DFT results

HfO2, Fe migration by the interstitial mechanism, monoclinic, charge 0, unpaired electrons: 2
functional: CCSD(T) embedded in RPA+
remark: The program warned of embedding_open_shell_cut and embedding_orbital_count_uncertain; this method missed its lab check
Em in the (1 0 0) plane: 2.48 eV

Ru4Ga3B2 [P4/mmm, No. 123]
functional: r2SCAN meta-GGA
lightness (L*): 72
CIE a*: 3
CIELAB b*: -1
chroma in the CIE L*a*b* colour space: 3

BaSrMgBi2 [Cmc2_1, No. 36]
functional: r2SCAN+rVV10
G-modulus: 19.4 GPa
E: 48.0 GPa
Poisson's coefficient ν: 0.24
density: 6.00 g cm⁻³
B: 28.6 GPa
universal anisotropy index A^U: 0.97

LaRh5Si2 [Immm, No. 71]
functional: r2SCAN meta-GGA
zz component of the La electric-field-gradient tensor in its principal axis system: 2.15 ×10²¹ V/m²
asymmetry parameter of the electric field gradient at La: 0.53
magnitude of the La quadrupole coupling constant: 10.7 MHz
highest NQR transition frequency for La: 2.22 MHz
zz component of the Si electric-field-gradient tensor in its principal axis system: 2.75 ×10²¹ V/m²
asymmetry parameter of the electric field gradient at Si: 0.43